First-principles data

Formula & Symmetry & Method & Remark & Result \\
\hline
CoNi$_{14}$Al & #38 & DFT-r2SCAN & - & net moment per formula unit 10.75 μB \\
Cr$_{2}$InGaO$_{6}$ & #6 & PBEsol+SOC & another spin order may be lower & total magnetic moment per formula unit 5.99 μB \\
Hf$_{3}$GaC$_{2}$ & #166 & DFT-r2SCAN & - & total magnetic moment per formula unit 0.00 μB \\
WCrB$_{2}$ & #38 & DFT-r2SCAN & - & total magnetic moment per formula unit 0.00 μB \\
Ca3YMg2C6P4 & P3m1 & DFT-r2SCAN & - & total spin moment 0.00 μB per formula unit \\
LiNdO$_{2}$ & #62 & DFT-r2SCAN & 4f moments left out & net magnetic moment per f.u. 0.00 μ_B \\
HfW$_{2}$O$_{6}$ & #136 & DFT-r2SCAN & - & net moment per formula unit 0.00 μB \\
Na$_{3}$Gd$_{3}$WSi$_{4}$ & #156 & PBE+U & another spin order may be lower & magnetic moment 14.35 μB/formula unit \\